Computed values

Calculations on tetragonal Cs3 Ga4 In5 (#119) with r²SCAN yield a mean Cs Bader volume of 37.4 Å³, a mean In Bader volume of 30.5 Å³ and a mean Ga Bader volume of 27.6 Å³.
Calculations on hexagonal Bi1 In1 S2 (#193) with GGA-PBEsol yield an E_form of -0.4 eV per atom.